DFT results

1. CaGa2BiAs [P2_1/m, no. 11]: r2SCAN+rVV10 cell volume V (10 atoms) 258.6 Å³, volume per atom 25.86 Å³
2. Sc5Ta2N8 [Immm, no. 71]: DFT (r2SCAN) cell volume 351.6 Å³, number of formula units Z 2
3. Tl2MnCl4 [P2_1/m, no. 11]: r2SCAN+rVV10 cell volume (14 atoms) 399.0 Å³
4. Ni2Ga2Si [P-3m1, no. 164]: DFT (r2SCAN) unit-cell volume 65.05 Å³, number of atoms in the cell 5
5. gallium(III) arsenide [R-3m, no. 166]: DFT (PBEsol) unit cell volume (hexagonal axes) 276.0 Å³, number of formula units Z 6
6. Mo4SiC2P [P-6m2]: DFT (r2SCAN) unit cell volume (8 atoms) 101.9 Å³
7. TaVPt2Al2 [P-4m2, no. 115]: HSEsol+SOC cell volume V 102.3 Å³, number of atoms in the cell 6, volume per atom 17.05 Å³
8. Ti2Au [I4/mmm, no. 139]: DFT (r2SCAN) unit cell volume 101.9 Å³, number of atoms in the cell 6
9. MgTa2N [P6_3/mmc, no. 194]: DFT (r2SCAN) cell volume (Z = 2) 120.1 Å³
10. Lu6Co23 [Fm-3m, no. 225]: DFT (r2SCAN) volume of the conventional unit cell (Z = 4) 1572 Å³, volume per atom 13.55 Å³
11. Au3Zn [I4/mmm, no. 139]: hybrid DFT (HSE06) volume of the conventional unit cell (8 atoms) 134.6 Å³
12. CaNbSbO6 [Cm]: DFT (PBEsol) unit cell volume 248.2 Å³, number of atoms in the cell 18
13. tantalum(IV) sulfide [R-3m, no. 166]: r2SCAN+rVV10 unit-cell volume (hexagonal axes) 179.2 Å³, number of formula units Z 3
14. covellite CuS [P63/mmc]: DFT (PBE) unit cell volume 207.4 Å³, number of formula units Z 6
15. TaNbC2 [R-3m, no. 166]: DFT (PBEsol) cell volume V (hexagonal axes) 131.9 Å³, number of atoms in the cell 12
16. niobium monoarsenide [I4_1md, no. 109]: DFT (LDA) unit cell volume (Z = 4) 136.6 Å³, volume per atom 17.07 Å³